Crystal, Symmetry, System, Theory, Remark, Result
Gd4Mo4O11 (011), Pbam, -, DFT (r2SCAN), -, surface energy 1.9 J/m²
AgF6Si, P-1, at 600 K, DFT (r2SCAN), -, frequency below which heat is carried (50%) 53 cm-1; frequency below which heat is carried (90%) 468 cm-1
CePmCl5, P21/m, -, r2SCAN+U, -, site moments without the 4f moments of Pm (Ce) 1.23 μB; site moments without the 4f moments of Pm (Pm) 0.16 μB
"Si-C-H-N glass (20 at.% C, 8 at.% H and 8 at.% N, balance Si, ρ = 2.433 g/cm³)", -, -, r2SCAN+rVV10, a learned potential made the glass; this method failed its lab check; its conductivities tend to be low, Allen-Feldman thermal conductivity (100 K) 0.390 W/(m K); Allen-Feldman thermal conductivity (150 K) 0.558 W/(m K); Allen-Feldman thermal conductivity (200 K) 0.664 W/(m K); Allen-Feldman thermal conductivity (250 K) 0.732 W/(m K); Allen-Feldman thermal conductivity (400 K) 0.831 W/(m K); Allen-Feldman thermal conductivity (500 K) 0.860 W/(m K)